* At<sub>3</sub>BrN<sub>4</sub>Zr<sub>4</sub> [Fmm2, orthorhombic]: vdW-DF2 V/N 27 Å³ per atom